Simulation summary

[mBEEF] Cu₂HfZr₃ [No. 99]: volume of the conventional unit cell = 113.0 Å³, number of formula units Z = 1
[LAK] MgO₂Pb [No. 129]: volume of the conventional unit cell (8 atoms) = 151.6 Å³